Calculated properties

r2SCAN+rVV10 run on NbMo2Se4S2 (space group R3m) finished: V/N = 20.3 Å³ per atom